First-principles data

Np2O2IBr (P4mm)
functional: DFT-HSE06
calculated E_g (direct): 2.72 eV